Computed values

When monoclinic TaWTe4 (No. 8) is calculated with PBE+D3(BJ), the cell volume (12 atoms) is 295.8 Å³ and the volume per atom is 24.65 Å³.

We ran GGA-PBEsol on tetragonal ScNbSi (No. 129) and found that its cell volume (6 atoms) is 108.5 Å³.

We ran PET-MAD-S 1.6 (machine-learned potential) on zinc-blende gallium antimonide (No. 216) and found that its cell volume is 231.3 Å³, its number of formula units Z is 4 and its volume per atom is 28.91 Å³.

When HgTl (Pm-3m) is calculated with vdW-DF, the cell volume (2 atoms) is 62.39 Å³.

When tetragonal BaCu2O2 (No. 141) is calculated with r²SCAN, the cell volume is 329.4 Å³ and the number of atoms in the cell is 20.

We ran HSE on trigonal Pb3SrTa2O9 (No. 164) and found that its cell volume (15 atoms) is 236.0 Å³ and its volume per atom is 15.74 Å³.

We ran r²SCAN on tetragonal TiNb2C3 (No. 139) and found that its cell volume (12 atoms) is 131.0 Å³.

We ran r²SCAN on tetragonal BaY4In5 (No. 123) and found that its cell volume (Z = 1) is 285.5 Å³.

When CuZnS2 (P3m1) is calculated with GGA-PBEsol, the cell volume (4 atoms) is 72.36 Å³ and the volume per atom is 18.09 Å³.

We ran GGA-PBEsol on β-tin nitride and found that its cell volume is 231.9 Å³ and its number of formula units Z is 2.

When orthorhombic BaCaGa4O8 (No. 44) is calculated with GGA-PBE, the cell volume (28 atoms) is 404.6 Å³ and the volume per atom is 14.45 Å³.

When delta-dinickel silicide is calculated with SevenNet-l3i5 (machine-learned potential), the cell volume is 131.7 Å³, the number of atoms in the cell is 12 and the volume per atom is 10.98 Å³.

When tetragonal RbGdTe4 (No. 125) is calculated with r2SCAN+rVV10, the cell volume (Z = 2) is 424.3 Å³.

When trigonal Ba3In2WO9 (No. 164) is calculated with r²SCAN, the cell volume (15 atoms) is 216.8 Å³.

We ran r2SCAN+rVV10 on hexagonal C6H9N3S3 (No. 176) and found that its cell volume (42 atoms) is 440.2 Å³ and its volume per atom is 10.48 Å³.

We ran r2SCAN+rVV10 on tetragonal Y2CoSn8 (No. 123) and found that its cell volume is 261.3 Å³, its number of atoms in the cell is 11 and its volume per atom is 23.76 Å³.

When monoclinic Zr6N5 (No. 12) is calculated with r²SCAN, the cell volume (22 atoms) is 290.6 Å³ and the volume per atom is 13.21 Å³.

When orthorhombic Ca4MgTe4S (No. 71) is calculated with GGA-PBEsol, the cell volume is 569.0 Å³ and the number of formula units Z is 2.

We ran SevenNet-0 (machine-learned potential) on tetragonal Ba3Ga2O6 (No. 139) and found that its cell volume (Z = 2) is 354.4 Å³ and its volume per atom is 16.11 Å³.

We ran BEEF-vdW on AuSbSe (C2/m) and found that its cell volume is 334.9 Å³ and its number of atoms in the cell is 12.

When tetragonal TiMnAl2 (No. 123) is calculated with HSE (remark: doubtful), the cell volume (Z = 1) is 62.75 Å³ and the volume per atom is 15.69 Å³.

We ran SevenNet-0 (machine-learned potential) on triclinic TaNbW10 (No. 2) and found that its cell volume (12 atoms) is 197.4 Å³.

When Cu2TlAlS4 (I-42m) is calculated with r2SCAN+rVV10, the cell volume (16 atoms) is 319.0 Å³ and the volume per atom is 19.94 Å³.

When half-Heusler HfPdSn is calculated with optB88-vdW, the cell volume (Z = 4) is 255.6 Å³ and the volume per atom is 21.30 Å³.

We ran GGA-PBEsol on monoclinic PbSi5Ge6 (No. 8) and found that its cell volume (24 atoms) is 543.0 Å³.

When tetragonal Bi2ZnS4 (No. 122) is calculated with PBE+D3, the cell volume (28 atoms) is 729.8 Å³ and the volume per atom is 26.06 Å³.

When L12 Ag3Au is calculated with r²SCAN, the cell volume (Z = 1) is 69.28 Å³.

We ran DFT-LDA on hexagonal TaZr2 (No. 191) and found that its cell volume (3 atoms) is 59.13 Å³ and its volume per atom is 19.71 Å³.

We ran GGA-PBE on orthorhombic potassium sulphate and found that its cell volume is 459.5 Å³, its number of atoms in the cell is 28 and its volume per atom is 16.41 Å³.

We ran optB86b-vdW on trigonal PbBi4Te7 (No. 164) and found that its cell volume (12 atoms) is 415.3 Å³ and its volume per atom is 34.61 Å³.

When PuGa2 (P6/mmm) is calculated with GGA-PBEsol, the cell volume (Z = 1) is 57.45 Å³.

When monoclinic HfSnS4 (No. 12) is calculated with r2SCAN+D3(BJ), the cell volume is 273.7 Å³ and the number of formula units Z is 2.